Simulation summary

crystal; space group; method; result
bismuth oxybromide (BiOBr); Pnma, orthorhombic; r²SCAN; "conventional cell volume 269.2 Å³; number of formula units Z 4"
Te3MoO12; R-3, rhombohedral; PET-OMat-S (machine-learned potential); "conventional cell volume (hexagonal axes) 608.8 Å³; number of atoms in the cell 48"
Hf4C3N; R-3m; SevenNet-l3i5 (machine-learned potential); "unit-cell volume (hexagonal axes) 297.0 Å³; number of formula units Z 3"
PbSn2Si; I-42d, tetragonal; SevenNet-l3i5 (machine-learned potential); volume of the conventional unit cell (16 atoms) 537.0 Å³